| Formula | Space group | Theory | Result | measured |
|---|---|---|---|---|
| NaAlGe | No. 129 | r2SCAN | convex hull distance ΔE_hull 0.0 meV/atom; cohesive energy 3.11 eV per atom; Fermi-level density of states 0.10 per eV per atom; Sommerfeld constant without mass enhancement 0.72 mJ/(mol K²); calculated density 3.22 g/cm³ | Sommerfeld coefficient 0.441 mJ/(mol K²) (heat capacity) |
| La₂ZnPdO₆ | No. 14 | r2SCAN | heat capacity Cv at 50 K 36 J/(mol K); heat capacity Cv at 100 K 94 J/(mol K); heat capacity Cv at 200 K 169 J/(mol K); heat capacity Cv at 298 K 204 J/(mol K); heat capacity Cv at 600 K 236 J/(mol K); heat capacity Cv at 1000 K 244 J/(mol K) | - |